Co2BiTe [P-6m2] / PBE with spin-orbit coupling, self-consistent / self-consistent anisotropy constant K in PBE 5.42 MJ/m³ / self-consistent anisotropy energy per magnetic atom in PBE 1.310 meV